DFT results

crystal, space group, system, functional, remark, result
"melt-quenched amorphous O-Ta (28.6 at.% Ta, balance O)", -, Ge_Ta, HSE06, this method failed its lab check; a learned potential made the glass, standard deviation over sites of the transition level above valence band (0/-1) 0.37 eV; standard deviation over sites of the transition level above valence band (-1/-2) 0.42 eV; standard deviation over sites of the transition level above valence band (-2/-3) 0.80 eV; standard deviation over sites of the transition level above valence band (-1/-3) 0.45 eV
(112) Ce7Y2Pt2Pa2O24 surface, Cm, -, r2SCAN, with the H2O split, adsorption energy of H2O on a metal or metalloid ion -1.84 eV; adsorption energy of H2O on a metal or metalloid ion less that of NH3 0.53 eV
CsTa3O6(SeO3)2, P-3m1, -, vdW-DF3-opt2, -, calculated least direct gap 2.61 eV
defect chalcopyrite ZnIn2Te4, -, -, r2SCAN, signs depend on the cell's orientation, second-harmonic coefficient (d14) -93.8 pm/V; second-harmonic coefficient (d31) -3.84 pm/V
ordered AlSn0.5Ge0.5Se1.5S0.5, Cm, -, HISS, doubtful: the cell and its end members may not have kept one structure, energy of mixing from Al2Sn2Se3S and Al2Ge2Se3S in the Fmm2 structure -7.592 meV/atom
Sr2MgPt2, Immm, -, r2SCAN, -, energy of formation -0.83 eV/atom
BaAgP, P63/mmc, -, r2SCAN+rVV10, -, mean Bader basin volume (Ba) 26.1 Å³; mean Bader basin volume (Ag) 22.8 Å³; mean Bader basin volume (P) 28.2 Å³
MgV6O15, Cm, -, HSE06, -, sizes of the largest moments within atomic spheres (V) 0.71 μB
Sr2ZnO3, C2/c, -, r2SCAN, -, Frohlich coupling (hole) 5.5; Frohlich coupling (electron) 2.0
InAl2P3, Imm2, -, r2SCAN, -, energy of formation -0.62 eV/atom
Y3MnAu5, R-3, -, r2SCAN, -, "rms displacement at 298 K (Y, c) 0.102 Å; rms displacement at 298 K (Y, perpendicular to c) 0.101 Å; rms displacement at 298 K (Mn, c) 0.097 Å; rms displacement at 298 K (Mn, perpendicular to c) 0.105 Å; rms displacement at 298 K (Au, c) 0.108 Å; rms displacement at 298 K (Au, perpendicular to c) 0.113 Å"
MgCoF6, R-3, -, r2SCAN+U, -, net moment 0.00 μB/atom